Computed values

[DFT (r2SCAN)] KZnSiP2 (C2/m): net magnetic moment = 0.00 μB per formula unit
[DFT-PBEsol] VGe2Bi (R3m) (remark: another spin order may be lower): net magnetic moment = 1.52 μB per formula unit
[DFT (r2SCAN)] Mg3Ga10Ge3P16 (P-43n): net magnetic moment = 0.00 μB per formula unit
[r²SCAN+rVV10] Cd5Te4Cl2 (P-4m2): net magnetic moment = 0.00 μB per formula unit
[DFT (r2SCAN)] MnFePtNi5 (P4/mmm) (remark: another spin order may be lower): net magnetic moment = 10.57 μB per formula unit
[r²SCAN+rVV10] LuBN2 (R-3c): net magnetic moment = 0.00 μB per formula unit
[hybrid DFT (HSE06)] Li4WO5 (I4): net magnetic moment = 0.00 μB per formula unit
[DFT (r2SCAN)] Cu3Si2 (R-3m): net magnetic moment = 0.00 μB per formula unit
[DFT (r2SCAN)] UNi4In (F-43m) (remark: other calculations of this phase find no net moment): net magnetic moment = 1.79 μB per formula unit
[DFT (r2SCAN)] LiVN2 (P4/nmm): net magnetic moment = 0.00 μB per formula unit
[r²SCAN+rVV10] SrPtAl3 (I4mm): net magnetic moment = 0.00 μB per formula unit
[hybrid DFT (HSE06)] Cu2ZnSnTe2S2 (C2): net magnetic moment = 0.00 μB per formula unit